DFT results

crystal, symmetry, theory, result
CaPd5Te, P4/mmm, r2SCAN meta-GGA, volume of the conventional unit cell 126.9 Å³; number of atoms in the cell 7
LiZrRhPb, F-43m, PET-OMAD-S+D3(BJ) (machine-learned potential), volume of the conventional unit cell (Z = 4) 261.5 Å³; volume per atom 16.34 Å³
BaAg2, P6/mmm, DFT-LDA, conventional cell volume (3 atoms) 80.94 Å³
Fe4WO9, P-1, r2SCAN+U, unit cell volume 299.6 Å³; number of formula units Z 2
Pd4Au, C2/m, vdW-DF3-opt1, unit-cell volume 153.0 Å³; number of atoms in the cell 10
Pt2Mo-type MoNi2, -, WC, volume of the conventional unit cell 71.30 Å³; number of atoms in the cell 6
HfNbS, Pnma, r2SCAN meta-GGA, cell volume 199.4 Å³; number of atoms in the cell 12; volume per atom 16.62 Å³
ZnSe (zinc selenide), -, DFT (PBEsol), volume of the conventional unit cell (Z = 4) 179.2 Å³